HSE06 + SOC gives ThCr2Si2-type BaZn$_{2}$P$_{2}$ a relaxation-time-normalized electrical conductivity of the undoped crystal at 300 K of 4e-05 ×10¹⁸ per Ω m s, a relaxation-time-normalized electrical conductivity of the undoped crystal at 600 K of 0.019 ×10¹⁸ per Ω m s and a relaxation-time-normalized electrical conductivity of the undoped crystal at 900 K of 0.20 ×10¹⁸ per Ω m s.